Simulation summary

Formula  Symmetry  Case  Method  Remark  Result
HfTaMoRu  P4mm  -  SevenNet-l3i5 (machine-learned potential)  without LO-TO splitting  highest Γ-point phonon frequency 157 cm-1
NbTa4C4  I4/m  -  DFT (r2SCAN)  -  G 180 GPa; E 446 GPa; Poisson ratio (ν) 0.24; mass density 13.1 g/cm³; bulk modulus 282 GPa; AU 0.25
Sr2Pd4Ge3Bi  P-4m2  -  DFT (r2SCAN)  -  ρ × λ (worst axis) 45.3 ×10⁻¹⁶ Ω m²
ZnK4Si2O7  P-1  -  r2SCAN+SOC  -  bandgap (r2SCAN, SOC included) 3.35 eV
RhYSr3O6  R-3c  -  DFT (r2SCAN)  -  mean αL (100 K) 6.0 10⁻⁶/K; mean αL (200 K) 9.7 10⁻⁶/K; mean αL (300 K) 11.2 10⁻⁶/K; mean αL (400 K) 11.9 10⁻⁶/K; mean αL (500 K) 12.3 10⁻⁶/K; mean αL (700 K) 12.6 10⁻⁶/K
Cu6Mg2C  Fm-3m  -  DFT-PBEsol  -  lowest ω_opt(Γ) (< 0 if imaginary) 89.24 cm-1; dimensionless electron–phonon coupling λel-ph 0.596; electronic mean free path at T = 300 K 5.398 nm
CsBe4(BO3)3  Pnma  at 600 K  DFT (r2SCAN)  -  frequency at which the normalised accumulated lattice thermal conductivity reaches 50% 119 cm-1; frequency at which the normalised accumulated lattice thermal conductivity reaches 90% 532 cm-1
BiNiV2O8  P-3m1  -  r2SCAN+U  -  compression modulus 101 GPa
Co2C  Pnnm  (001)-plane biaxial strain: -2.25%, cell clamped out of plane  hybrid DFT (HSE06)  -  density of states within about 0.2 eV of the Fermi energy 0.429 states/eV per atom; strain-induced change in total energy 19.55 meV atom⁻¹; mean in-plane stress (negative in compression) -17.14 GPa
BeZnSe2  I-42d  V_Se center  r2SCAN with HSE06 band edges  further charges may be stable  zero-phonon line (ZPL) for electron capture at q = +2 1.95 eV; Franck–Condon shift for electron capture at charge +2 0.79 eV; mean phonon energy ħω for electron capture at q = +2 19 meV; lower bound to the Huang-Rhys S factor for electron capture at a centre in charge state +2 41.9; classical electron capture barrier for charge state +2 0.42 eV; emission maximum assuming radiative electron capture by a center of charge +2 1.16 eV
6H-ZnS  -  T/K = 300  DFT (r2SCAN)  -  frequency at which the normalised accumulated lattice thermal conductivity reaches 50% 48 cm-1; frequency at which the normalised accumulated lattice thermal conductivity reaches 90% 99 cm-1
BAl3Sb4  R3m  at 1 gigapascals  DFT-PBEsol  -  lowest ω_opt(Γ) (< 0 if imaginary) 37.58 cm-1